Simulation summary

According to DFT (r2SCAN), TiAuSi2 in Cmcm has a Ti-3d N(E_F) per eV per Ti atom of 1.27, an Au-5d N(E_F) per eV per Au atom of 0.082 and a Si-3p N(E_F) per eV per Si atom of 0.15. According to DFT (r2SCAN), Au3SnSb2 in I4/mmm has a DOS at E_F of 0.34 per eV per atom.